DFT results

Within r2SCAN meta-GGA, Al3Ca3NiSi2 (#189) is found to have a wavelength (dip in reflectance) of 480 nm and a reflectance (dip in reflectance) of 45 %. Within r2SCAN meta-GGA, FrGaGe (#187) is found to have a wavelength (dip in reflectance) of 600 nm and a reflectance (dip in reflectance) of 29 %. Within r2SCAN meta-GGA, Sc2Rh3In (P4/mmm) is found to have a wavelength (dip in reflectance) of 430 nm and a reflectance (dip in reflectance) of 33 %. Zr6BAs2 (P-62m) was studied in r2SCAN meta-GGA, where its wavelength (dip in reflectance) equals 420 nm and its reflectance (dip in reflectance) equals 38 %. Within r2SCAN meta-GGA, B2RuTa2 (#127) is found to have a wavelength (dip in reflectance) of 420 nm and a reflectance (dip in reflectance) of 47 %. Within r2SCAN meta-GGA, AgInLaPd (#160) is found to have a wavelength (dip in reflectance) of 470 nm and a reflectance (dip in reflectance) of 36 %. Sb2ZnZr5 (#140) was studied in r2SCAN meta-GGA, where its wavelength (dip in reflectance) equals 400 nm and its reflectance (dip in reflectance) equals 37 %. FeZr (#221) was studied in r2SCAN meta-GGA, where its wavelength (dip in reflectance) equals 470 nm and its reflectance (dip in reflectance) equals 51 %.